Calculated properties

triclinic Mn-Au-Ga compound MnAu4Ga (space group P-1, no. 2); r²SCAN; E_above_hull: 53 meV atom⁻¹; cohesion energy: 3.47 eV per atom; DOS at E_F: 0.30 per eV per atom; band value of the electronic specific heat coefficient: 4.26 mJ/(mol K²); density: 14.85 g/cm3; formation energy per atom including spin-orbit coupling: -0.189 eV per atom